At the DFT-HSE06 level, Ca2CoAu3 (C2/m) shows a formation energy from the elements of -0.51 eV/atom.